Calculated properties

NiOsO3(OH) (Pc, No. 7) was studied in r²SCAN+U, where its density equals 8.00 g/cm³ and its energy above competing phases equals 38 meV/atom. CaBGeH (P3m1) was studied in hybrid DFT (HSE06), where its calculated smallest direct gap equals 2.364 eV. A 2D sheet of Bi2Sb2SeTe5 (+3% uniaxial strain along the shortest lattice vector) was studied in WC, where its calculated smallest direct gap equals 0.814 eV. Within DFT (r2SCAN), TiMn4Co10Ge5 (I4/m, No. 87) is found to have a largest atomic moment of 3.24 μB, a magnetisation of 1.10 T, a size of the spin polarisation at Fermi level of 95 % and a lead of parallel spins over the best other order of 124 meV per magnetic atom. B2 NiAl (Pm-3m, No. 221) (at a pressure of 2.5 GPa) was studied in DFT-PBEsol, where its bulk modulus equals 185 GPa. When NiAl (Pm-3m) at ambient pressure is measured, the bulk modulus is 166 GPa. BaPbTi2O6 (P4mm, No. 99) was studied in hybrid DFT (HSE06), where its calculated least direct gap equals 3.65 eV. ZnSe (+2% (001) biaxial strain, out-of-plane dimension fixed) was studied in DFT (r2SCAN), where its energy relative to the unstrained cell equals 7.867 meV/atom and its mean in-plane stress, positive in tension equals 2.604 GPa. Cs2Ga2As2O7 (P-3m1, No. 164) was studied in r²SCAN+rVV10, where its density equals 4.42 g/cm³, its energy above competing phases equals 22 meV/atom and its cohesive energy equals 4.45 eV/atom.